DFT results

Task: estimate the r2SCAN result for KNaTeO3·3H2O (space group P31c) (at 300 K).
Answer: frequency at 50% cumulative lattice thermal conductivity 39 cm^-1